With r²SCAN+rVV10, we obtain for Ba₂Sr₂ZnTiSb₂O₁₂ (R3̄) a total magnetic moment per atom of 0.00 Bohr magnetons per atom.
Calculations on the copper tin oxide CuSnO₂ (Imma) with rVV10 (remark: not the ground state) yield a total magnetic moment per atom of 0.18 Bohr magnetons per atom.
Calculations on the nickel beryllium germanide Ni₄Be₃Ge (P4/mmm) with r²SCAN+rVV10 yield a total magnetic moment per atom of 0.00 Bohr magnetons per atom.
With optB86b-vdW, we obtain for MgIr2Sn2 (P-3m1) a total magnetic moment per atom of 0.00 Bohr magnetons per atom.
Calculations on KUO(PO₄) (C2/c) with r²SCAN+U yield a total magnetic moment per atom of 0.00 Bohr magnetons per atom.
Calculations on Ho₄AsS₃ (Pm3̄m) with DFT-r2SCAN (remark: 4f moments left out) yield a total magnetic moment per atom of 0.00 Bohr magnetons per atom.
Calculations on Rb2PdTeO5 (Cmcm) with DFT-r2SCAN yield a total magnetic moment per atom of 0.00 Bohr magnetons per atom.
Calculations on CoNi₃ intermetallic (P4/mmm) with DFT-r2SCAN yield a total magnetic moment per atom of 1.00 Bohr magnetons per atom. Experiment gives Co0.25Ni0.75 (alloy, fcc, Fm-3m) a saturation moment per atom of 0.876 μB (298 K).
With DFT-r2SCAN, we obtain for a MnSb₂O₆(112̄0) slab (P3̄1m) (10.4 Å thick film) a total magnetic moment per atom of 0.56 Bohr magnetons per atom.
Calculations on Cu₂ZnGeTe₃S (Cm) with r²SCANh yield a total magnetic moment per atom of 0.00 Bohr magnetons per atom.
Calculations on the strontium rhodium ruthenium oxide Sr₂RhRuO₆ (R3̄) with DFT-r2SCAN yield a total magnetic moment per atom of 0.30 Bohr magnetons per atom.
With DFT-r2SCAN, we obtain for V₇Zn intermetallic (R3̄m) a total magnetic moment per atom of 0.06 Bohr magnetons per atom.